Calculated properties

CsRbO in Pnma by r2SCAN -> cell volume V (12 atoms) 346.2 Å³, volume per atom 28.85 Å³